DFT results

Calculations on VO2F (vanadium dioxide fluoride) (space group Cmc2_1) with r²SCAN+U yield an incompressibility of 20 GPa.
With EAM (force field), we obtain for Ti2Pt2Co3Cu (space group Pm) an incompressibility of 168 GPa.
Calculations on Co3RhAl4 (space group Im-3m) with r²SCAN yield an incompressibility of 202 GPa.
Calculations on Cu2Al4AsPSe4 (space group C222) with PET-OMat-S (machine-learned potential) yield an incompressibility of 67 GPa.
With PBEsol, we obtain for La2AgGa3 (space group P3m1) an incompressibility of 68 GPa.
With PET-MAD-S 1.6 (machine-learned potential), we obtain for Zn3WN4 (space group I-42m) an incompressibility of 156 GPa.
Calculations on Ti3CAsN (space group P-3m1) with r²SCAN yield an incompressibility of 210 GPa.
Calculations on GdZnSn (space group P6_3/mmc) with r²SCAN yield an incompressibility of 69 GPa.